Calculated properties

crystal; space group; functional; result
Ta3N2S; P63/mmc; PBEsol; volume of the unit cell (Z = 2) 143.7 Å³
SrAs; P-6m2; PBEsol; "unit-cell volume (Z = 2) 119.4 Å³; volume per atom 29.84 Å³"
Ga3Rh2Ba2; C2/m; r2SCAN; cell volume (Z = 2) 322.3 Å³
Ta4Ca3NaN8; R-3m; PBEsol; "unit cell volume (hexagonal axes) 564.6 Å³; number of formula units Z 3"
defect chalcopyrite Ga2CdS4; -; PET-OMat-S (machine-learned potential); "cell volume V 330.6 Å³; number of formula units Z 2; volume per atom 23.61 Å³"
Si2GeSn; P-4m2; GFN1-xTB (tight binding); "volume of the conventional unit cell 99.78 Å³; number of formula units Z 1; volume per atom 24.95 Å³"
PbPtTi6; Pmna; r2SCAN; "unit-cell volume 274.4 Å³; number of formula units Z 2"
KB3O5; C2/c; r2SCAN+rVV10; "unit cell volume 809.3 Å³; number of formula units Z 8; volume per atom 11.24 Å³"
Pd9WMgLi; I4/mmm; MACE-MPA-0 (machine-learned potential); "volume of the conventional unit cell 737.4 Å³; number of formula units Z 4; volume per atom 15.36 Å³"
NdCN2F; Cmcm; SevenNet-0 (machine-learned potential); unit cell volume (Z = 4) 259.8 Å³
LiMgBi; P63mc; r2SCAN+D3(BJ); "cell volume V 150.0 Å³; number of atoms in the cell 6"
InKCs2P2; Ibam; r2SCAN; unit-cell volume (Z = 4) 834.5 Å³
ZnGa2SiP4; I-42m; HSE06; unit-cell volume (Z = 2) 315.9 Å³
ZrMo2O7; P21/c; r2SCAN+rVV10; unit cell volume (Z = 8) 937.6 Å³
BaPdAs; P213; r2SCAN; "volume of the conventional unit cell (Z = 4) 312.5 Å³; volume per atom 26.04 Å³"
AlInP2; I-42d; HSEsol; "volume of the unit cell 359.0 Å³; number of formula units Z 4; volume per atom 22.44 Å³"